Task: estimate the r²SCAN result for LiAgF₃ (Pca2₁).
Answer: unit cell volume 254.4 Å³, number of formula units Z 4 and volume per atom 12.72 Å³

Task: estimate the PBEsol result for Ba₃In₂Bi₄ (C2/m).
Answer: unit cell volume (18 atoms) 668.9 Å³